First-principles data

| compound | space group | system | method | result |
|---|---|---|---|---|
| MoS₈W | P1 | - | DD-r²SCANH with spin-orbit coupling | difference between the lowest direct and fundamental band gaps (E_dir − Eg) in DD-r2SCANH 0.10 eV |
| CoPdZn₆ | P4/mmm | pressure: 5 GPa | BEEF-vdW | D(E) averaged from about 0.2 eV below to about 0.2 eV above EF 0.508 states/eV per atom |
| LaHfIr | P4/nmm | - | DFT (r2SCAN) | Hf–Ir nearest-neighbor distance 2.69 Å; La–Ir nearest-neighbor distance 2.88 Å |
| AlCa₃Ga₂NbO₁₄Si₂ | C2 | +0.5% strain applied along the [100] axis | sX-LDA | computed energy band gap 5.2 eV |